Computed values

r2SCAN gives Sc2Mg5Zr (Amm2, #38) an E_above_hull of 47 meV per atom, a cohesive energy Ec of 2.79 eV/atom, a total DOS at the Fermi energy of 0.57 per eV per atom, an unenhanced Sommerfeld coefficient γ of 10.64 mJ/(mol K²) and a ρ of 2.78 g/cm^3.

r2SCAN gives Fe2Rh4Pt3 (P-1, #2) an E_above_hull of 77 meV per atom, a cohesive energy Ec of 5.49 eV/atom, a total DOS at the Fermi energy of 1.11 per eV per atom, an unenhanced Sommerfeld coefficient γ of 23.49 mJ/(mol K²), a ρ of 14.55 g/cm^3 and a formation energy per atom including spin-orbit coupling of -0.137 eV/atom.

r2SCAN predicts that La2AgAu (Pmn21) has an E_above_hull of 0.0 meV per atom, a cohesive energy Ec of 4.12 eV/atom, a total DOS at the Fermi energy of 0.62 per eV per atom, an unenhanced Sommerfeld coefficient γ of 5.84 mJ/(mol K²), a ρ of 8.62 g/cm^3 and a formation energy per atom including spin-orbit coupling of -0.601 eV/atom.

r2SCAN gives SmTl3 (Pm-3m) (remark: 4f levels left out) an E_above_hull of 0.0 meV per atom, a total DOS at the Fermi energy of 0.47 per eV per atom, an unenhanced Sommerfeld coefficient γ of 4.40 mJ/(mol K²), a ρ of 11.74 g/cm^3 and a formation energy per atom including spin-orbit coupling of -0.396 eV/atom. Experiment gives it a formation enthalpy of -37.91 kcal/mol, or -0.411 eV/atom (AuCu3 type, 298 K, DTA).

r2SCAN predicts that InTa3S6 (P63/mcm, #193) has an E_above_hull of 0.0 meV per atom, a cohesive energy Ec of 5.55 eV/atom, a total DOS at the Fermi energy of 0.42 per eV per atom, an unenhanced Sommerfeld coefficient γ of 10.0 mJ/(mol K²), a ρ of 6.15 g/cm^3 and a formation energy per atom including spin-orbit coupling of -1.145 eV/atom.

r2SCAN predicts that V3MnFe2 (P4/mmm, #123) has an E_above_hull of 29 meV per atom, a cohesive energy Ec of 4.55 eV/atom, a total DOS at the Fermi energy of 0.46 per eV per atom, an unenhanced Sommerfeld coefficient γ of 6.42 mJ/(mol K²) and a ρ of 6.73 g/cm^3.

r2SCAN gives YbCo2Si2 (I4/mmm, #139) an E_above_hull of 0.0 meV per atom, a cohesive energy Ec of 4.84 eV/atom, a total DOS at the Fermi energy of 0.81 per eV per atom, an unenhanced Sommerfeld coefficient γ of 9.50 mJ/(mol K²), a ρ of 8.08 g/cm^3 and a formation energy per atom including spin-orbit coupling of -0.691 eV/atom.

r2SCAN predicts that SrN2 (C2/c, #15) has an E_above_hull of 10 meV per atom, a cohesive energy Ec of 4.44 eV/atom, a total DOS at the Fermi energy of 0.15 per eV per atom, an unenhanced Sommerfeld coefficient γ of 1.05 mJ/(mol K²) and a ρ of 4.16 g/cm^3.

r2SCAN gives Mn4FeCo10Ga5 (R-3m, #166) an E_above_hull of 0.0 meV per atom, a cohesive energy Ec of 4.18 eV/atom, a total DOS at the Fermi energy of 0.57 per eV per atom, an unenhanced Sommerfeld coefficient γ of 26.6 mJ/(mol K²) and a ρ of 8.74 g/cm^3.

r2SCAN predicts that NaPmPt4 (F-43m) (remark: 4f levels left out) has an E_above_hull of 0.0 meV per atom, a total DOS at the Fermi energy of 0.80 per eV per atom, an unenhanced Sommerfeld coefficient γ of 11.34 mJ/(mol K²), a ρ of 14.26 g/cm^3 and a formation energy per atom including spin-orbit coupling of -0.894 eV/atom.

r2SCAN gives RbNiPu2S4 (Cmcm, #63) an E_above_hull of 0.0 meV per atom, a cohesive energy Ec of 4.69 eV/atom, a total DOS at the Fermi energy of 0.34 per eV per atom, an unenhanced Sommerfeld coefficient γ of 6.32 mJ/(mol K²), a ρ of 6.55 g/cm^3 and a formation energy per atom including spin-orbit coupling of -1.708 eV/atom.

r2SCAN predicts that ZrW2Fe9 (R-3m) has an E_above_hull of 131 meV per atom, a cohesive energy Ec of 5.23 eV/atom, a total DOS at the Fermi energy of 0.56 per eV per atom, an unenhanced Sommerfeld coefficient γ of 16.0 mJ/(mol K²), a ρ of 10.07 g/cm^3 and a formation energy per atom including spin-orbit coupling of 0.078 eV/atom.

r2SCAN predicts that Ta3V3Rh2 (Pmm2, #25) has an E_above_hull of 66 meV per atom, a cohesive energy Ec of 6.40 eV/atom, a total DOS at the Fermi energy of 0.52 per eV per atom, an unenhanced Sommerfeld coefficient γ of 9.84 mJ/(mol K²), a ρ of 12.24 g/cm^3 and a formation energy per atom including spin-orbit coupling of -0.304 eV/atom.

r2SCAN gives HfPdSi (P21/m, #11) an E_above_hull of 8 meV per atom, a cohesive energy Ec of 6.02 eV/atom, a total DOS at the Fermi energy of 0.24 per eV per atom, an unenhanced Sommerfeld coefficient γ of 1.68 mJ/(mol K²), a ρ of 10.8 g/cm^3 and a formation energy per atom including spin-orbit coupling of -0.970 eV/atom.

r2SCAN gives BaSr2CaPd (P4/mmm) an E_above_hull of 37 meV per atom, a cohesive energy Ec of 2.64 eV/atom, a total DOS at the Fermi energy of 0.65 per eV per atom, an unenhanced Sommerfeld coefficient γ of 7.70 mJ/(mol K²) and a ρ of 3.45 g/cm^3.

r2SCAN predicts that WCr4Al (F-43m, #216) has an E_above_hull of 229 meV per atom, a cohesive energy Ec of 4.12 eV/atom, a total DOS at the Fermi energy of 0.52 per eV per atom, an unenhanced Sommerfeld coefficient γ of 7.44 mJ/(mol K²), a ρ of 9.16 g/cm^3 and a formation energy per atom including spin-orbit coupling of 0.140 eV/atom.